First-principles data

With DFT-r2SCAN, we obtain for Sr3Pd7Zn2 in R-3m a convex hull distance ΔE_hull of 0.0 meV atom⁻¹, an atomization energy per atom of 3.76 eV/atom, a DOS at EF of 0.37 per eV per atom, a Sommerfeld constant without mass enhancement of 10.4 mJ/(mol K²) and a D_calc of 8.17 g/cm³. Calculations on TaFe4Ni in F-43m with DFT-r2SCAN yield a convex hull distance ΔE_hull of 130 meV atom⁻¹, an atomization energy per atom of 5.19 eV/atom, a DOS at EF of 0.46 per eV per atom, a Sommerfeld constant without mass enhancement of 6.42 mJ/(mol K²), a D_calc of 10.25 g/cm³ and a heat of formation with spin-orbit effects included of 0.023 eV/atom. With DFT-r2SCAN, we obtain for La5Rh2Pd2 in Cmce a convex hull distance ΔE_hull of 39 meV atom⁻¹, an atomization energy per atom of 5.03 eV/atom, a DOS at EF of 0.50 per eV per atom, a Sommerfeld constant without mass enhancement of 10.62 mJ/(mol K²) and a D_calc of 7.90 g/cm³. Calculations on La2RhSi3 in Fmmm with DFT-r2SCAN yield a convex hull distance ΔE_hull of 7 meV atom⁻¹, an atomization energy per atom of 5.53 eV/atom, a DOS at EF of 0.25 per eV per atom, a Sommerfeld constant without mass enhancement of 3.54 mJ/(mol K²) and a D_calc of 5.92 g/cm³. With DFT-r2SCAN, we obtain for Zr2V2C3 in C2/m a convex hull distance ΔE_hull of 4 meV atom⁻¹, an atomization energy per atom of 7.04 eV/atom, a DOS at EF of 0.40 per eV per atom, a Sommerfeld constant without mass enhancement of 6.51 mJ/(mol K²) and a D_calc of 6.12 g/cm³. Calculations on La3Ni8Zn in R3m with DFT-r2SCAN yield a convex hull distance ΔE_hull of 37 meV atom⁻¹, an atomization energy per atom of 4.47 eV/atom, a DOS at EF of 0.52 per eV per atom, a Sommerfeld constant without mass enhancement of 14.8 mJ/(mol K²) and a D_calc of 8.64 g/cm³. Calculations on Ba5GaI5 in C2/m with r²SCAN+rVV10 yield a convex hull distance ΔE_hull of 29 meV atom⁻¹, an atomization energy per atom of 3.48 eV/atom, a DOS at EF of 0.21 per eV per atom, a Sommerfeld constant without mass enhancement of 5.6 mJ/(mol K²), a D_calc of 4.47 g/cm³ and a heat of formation with spin-orbit effects included of -1.524 eV/atom. Calculations on Rh2Ir7 in P-31m with DFT-r2SCAN yield a convex hull distance ΔE_hull of 3 meV atom⁻¹, an atomization energy per atom of 6.77 eV/atom, a DOS at EF of 0.90 per eV per atom, a Sommerfeld constant without mass enhancement of 19.17 mJ/(mol K²), a D_calc of 20.31 g/cm³ and a heat of formation with spin-orbit effects included of -0.024 eV/atom. As measured, PrB6 (Pm-3m) has a density of 4.84 g/cm³ (cubic, theoretical density). With DFT-r2SCAN, we obtain for praseodymium hexaboride (PrB6) in Pm-3m a convex hull distance ΔE_hull of 0.0 meV atom⁻¹, a DOS at EF of 0.10 per eV per atom, a Sommerfeld constant without mass enhancement of 1.68 mJ/(mol K²) and a D_calc of 4.81 g/cm³. With DFT-r2SCAN, we obtain for ScNiSb2 in P4/nmm a convex hull distance ΔE_hull of 159 meV atom⁻¹, an atomization energy per atom of 4.02 eV/atom, a DOS at EF of 0.59 per eV per atom, a Sommerfeld constant without mass enhancement of 5.56 mJ/(mol K²), a D_calc of 7.08 g/cm³ and a heat of formation with spin-orbit effects included of -0.579 eV/atom. Calculations on Ni5AsSe2 in I4/mmm with r²SCAN+rVV10 yield a convex hull distance ΔE_hull of 23 meV atom⁻¹, an atomization energy per atom of 4.39 eV/atom, a DOS at EF of 0.71 per eV per atom, a Sommerfeld constant without mass enhancement of 13.28 mJ/(mol K²) and a D_calc of 7.59 g/cm³. Calculations on Mn2IrGe in P4/mmm with DFT-r2SCAN yield a convex hull distance ΔE_hull of 17 meV atom⁻¹, an atomization energy per atom of 4.71 eV/atom, a DOS at EF of 0.36 per eV per atom, a Sommerfeld constant without mass enhancement of 3.36 mJ/(mol K²), a D_calc of 11.06 g/cm³ and a heat of formation with spin-orbit effects included of -0.341 eV/atom. With DFT-r2SCAN, we obtain for PdVS2 in P-6m2 a convex hull distance ΔE_hull of 100 meV atom⁻¹, an atomization energy per atom of 4.49 eV/atom, a DOS at EF of 0.59 per eV per atom, a Sommerfeld constant without mass enhancement of 5.56 mJ/(mol K²) and a D_calc of 5.78 g/cm³. Experiment gives HfN (Fm-3m) a Sommerfeld coefficient of 2.72 mJ/(mol K²) (nearly stoichiometric composition) and a density of 14 g/cm³ (theoretical density). Experiment gives HfN (NaCl type, Fm-3m) a cohesive energy of 7.99 eV per atom and a formation enthalpy of -1.914 eV/atom. With DFT-r2SCAN, we obtain for HfN in P63/mmc a convex hull distance ΔE_hull of 52 meV atom⁻¹, an atomization energy per atom of 7.44 eV/atom, a DOS at EF of 0.22 per eV per atom, a Sommerfeld constant without mass enhancement of 1.04 mJ/(mol K²), a D_calc of 13.76 g/cm³ and a heat of formation with spin-orbit effects included of -1.862 eV/atom. Calculations on Ca2Au5Al3 in Cmc21 with DFT-r2SCAN yield a convex hull distance ΔE_hull of 84 meV atom⁻¹, an atomization energy per atom of 3.82 eV/atom, a DOS at EF of 0.35 per eV per atom, a Sommerfeld constant without mass enhancement of 8.3 mJ/(mol K²), a D_calc of 9.72 g/cm³ and a heat of formation with spin-orbit effects included of -0.632 eV/atom. Calculations on Eu5Pt4 in Pnma with DFT-r2SCAN yield a convex hull distance ΔE_hull of 0.0 meV atom⁻¹, an atomization energy per atom of 4.74 eV/atom, a DOS at EF of 1.00 per eV per atom, a Sommerfeld constant without mass enhancement of 21.15 mJ/(mol K²), a D_calc of 11.23 g/cm³ and a heat of formation with spin-orbit effects included of -0.972 eV/atom. With DFT-r2SCAN, we obtain for La4Au3Zn in Pmm2 a convex hull distance ΔE_hull of 16 meV atom⁻¹, an atomization energy per atom of 4.17 eV/atom, a DOS at EF of 0.70 per eV per atom, a Sommerfeld constant without mass enhancement of 13.12 mJ/(mol K²), a D_calc of 9.08 g/cm³ and a heat of formation with spin-orbit effects included of -0.764 eV/atom. With DFT-r2SCAN, we obtain for SrAuScS3 in P21/m a convex hull distance ΔE_hull of 95 meV atom⁻¹, an atomization energy per atom of 4.71 eV/atom, a DOS at EF of 0.02 per eV per atom, a Sommerfeld constant without mass enhancement of 0.30 mJ/(mol K²), a D_calc of 5.37 g/cm³ and a heat of formation with spin-orbit effects included of -1.694 eV/atom. With DFT-r2SCAN, we obtain for CrCoAs in P-62m a convex hull distance ΔE_hull of 47 meV atom⁻¹, an atomization energy per atom of 3.92 eV/atom, a DOS at EF of 0.37 per eV per atom, a Sommerfeld constant without mass enhancement of 2.61 mJ/(mol K²) and a D_calc of 7.74 g/cm³. Calculations on Ti8Ir2Ga in C2/m with DFT-r2SCAN yield a convex hull distance ΔE_hull of 57 meV atom⁻¹, an atomization energy per atom of 5.48 eV/atom, a DOS at EF of 0.65 per eV per atom, a Sommerfeld constant without mass enhancement of 16.8 mJ/(mol K²), a D_calc of 7.97 g/cm³ and a heat of formation with spin-orbit effects included of -0.514 eV/atom. With DFT-r2SCAN, we obtain for VPd5As in P4/mmm a convex hull distance ΔE_hull of 0.0 meV atom⁻¹, an atomization energy per atom of 4.37 eV/atom, a DOS at EF of 0.43 per eV per atom, a Sommerfeld constant without mass enhancement of 7.00 mJ/(mol K²) and a D_calc of 10.07 g/cm³. With DFT-r2SCAN, we obtain for La2AuO4 in Cmce a convex hull distance ΔE_hull of 81 meV atom⁻¹, an atomization energy per atom of 5.93 eV/atom, a DOS at EF of 0.08 per eV per atom, a Sommerfeld constant without mass enhancement of 1.33 mJ/(mol K²), a D_calc of 8.14 g/cm³ and a heat of formation with spin-orbit effects included of -2.701 eV/atom. With DFT-r2SCAN, we obtain for MoCoNi2 in Cmcm a convex hull distance ΔE_hull of 71 meV atom⁻¹, an atomization energy per atom of 4.88 eV/atom, a DOS at EF of 0.74 per eV per atom, a Sommerfeld constant without mass enhancement of 6.92 mJ/(mol K²) and a D_calc of 9.75 g/cm³. With DFT-r2SCAN, we obtain for Cs2TaTe3O12 in R-3m a convex hull distance ΔE_hull of 19 meV atom⁻¹, an atomization energy per atom of 4.50 eV/atom, a DOS at EF of 0.15 per eV per atom, a Sommerfeld constant without mass enhancement of 6.5 mJ/(mol K²), a D_calc of 6.09 g/cm³ and a heat of formation with spin-orbit effects included of -1.698 eV/atom. With DFT-r2SCAN, we obtain for LaIrZn in Pnma a convex hull distance ΔE_hull of 0.0 meV atom⁻¹, an atomization energy per atom of 4.86 eV/atom, a DOS at EF of 0.50 per eV per atom, a Sommerfeld constant without mass enhancement of 3.51 mJ/(mol K²), a D_calc of 10.59 g/cm³ and a heat of formation with spin-orbit effects included of -0.657 eV/atom. With r²SCAN+rVV10, we obtain for Hg3Se2S in Cmc21 a convex hull distance ΔE_hull of 35 meV atom⁻¹, an atomization energy per atom of 2.00 eV/atom, a DOS at EF of 0.005 per eV per atom, a Sommerfeld constant without mass enhancement of 0.072 mJ/(mol K²), a D_calc of 7.87 g/cm³ and a heat of formation with spin-orbit effects included of -0.227 eV/atom. With DFT-r2SCAN, we obtain for FeCu6Zn12 in R-3 a convex hull distance ΔE_hull of 50 meV atom⁻¹, an atomization energy per atom of 2.46 eV/atom, a DOS at EF of 0.27 per eV per atom, a Sommerfeld constant without mass enhancement of 12.3 mJ/(mol K²) and a D_calc of 8.09 g/cm³. Calculations on YMg2Au3 in P-3m1 with DFT-r2SCAN yield a convex hull distance ΔE_hull of 19 meV atom⁻¹, an atomization energy per atom of 3.70 eV/atom, a DOS at EF of 0.41 per eV per atom, a Sommerfeld constant without mass enhancement of 5.82 mJ/(mol K²), a D_calc of 10.21 g/cm³ and a heat of formation with spin-orbit effects included of -0.747 eV/atom. With DFT-r2SCAN, we obtain for Ca2Fe2Si2C in C2/m a convex hull distance ΔE_hull of 65 meV atom⁻¹, an atomization energy per atom of 4.67 eV/atom, a DOS at EF of 0.55 per eV per atom, a Sommerfeld constant without mass enhancement of 9.03 mJ/(mol K²) and a D_calc of 3.85 g/cm³. With r²SCAN+rVV10, we obtain for AgAuTe2S2 in P2/c a convex hull distance ΔE_hull of 64 meV atom⁻¹, an atomization energy per atom of 3.05 eV/atom, a DOS at EF of 0.04 per eV per atom, a Sommerfeld constant without mass enhancement of 0.54 mJ/(mol K²), a D_calc of 7.09 g/cm³ and a heat of formation with spin-orbit effects included of -0.030 eV/atom. With DFT-r2SCAN, we obtain for La8RuRh2Pt in P2/m a convex hull distance ΔE_hull of 38 meV atom⁻¹, an atomization energy per atom of 5.10 eV/atom, a DOS at EF of 0.87 per eV per atom, a Sommerfeld constant without mass enhancement of 24.6 mJ/(mol K²), a D_calc of 6.70 g/cm³ and a heat of formation with spin-orbit effects included of -0.572 eV/atom. With DFT-r2SCAN, we obtain for AcPd2F8 in Immm a convex hull distance ΔE_hull of 84 meV atom⁻¹, an atomization energy per atom of 4.21 eV/atom, a DOS at EF of 0.17 per eV per atom, a Sommerfeld constant without mass enhancement of 4.5 mJ/(mol K²), a D_calc of 6.08 g/cm³ and a heat of formation with spin-orbit effects included of -2.507 eV/atom.